Computed values

Be24Hf23Zr2Te24 in Pmm2 / r²SCAN+rVV10 / unit cell volume (Z = 1): 1515 Å³
cubic cadmium peroxide in Pa-3 / MACE-MPA-0+D3(BJ) (machine-learned potential) / unit cell volume: 152.4 Å³ / number of atoms in the cell: 12 / volume per atom: 12.70 Å³
In3AlSb4 in R3m / GGA-PBE / unit cell volume (hexagonal axes, 24 atoms): 833.6 Å³
Fe8Al in R-3 / r²SCAN / unit cell volume (hexagonal axes): 320.8 Å³ / number of atoms in the cell: 27
HfZr3Pd in I4mm / r²SCAN / unit cell volume (10 atoms): 211.3 Å³ / volume per atom: 21.13 Å³
HfZrTiMo3 in P-6m2 / r²SCAN / unit cell volume (Z = 2): 217.3 Å³
VGeO4 in Cmmm / GGA-PBEsol / unit cell volume: 116.9 Å³ / number of formula units Z: 2 / volume per atom: 9.739 Å³
Bi3Rh3O11 in Pn-3 / r²SCAN / unit cell volume (Z = 4): 809.9 Å³
CuBiF4 in Cmmm / r²SCAN / unit cell volume: 183.0 Å³ / number of atoms in the cell: 12 / volume per atom: 15.25 Å³
W in Cccm / GGA-PBEsol / unit cell volume (12 atoms): 193.0 Å³ / volume per atom: 16.09 Å³
LuAuAg in I4mm / LDA / unit cell volume (Z = 2): 112.6 Å³
RhAsP in P2_1/c / MACE-MPA-0 (machine-learned potential) / unit cell volume (Z = 4): 198.4 Å³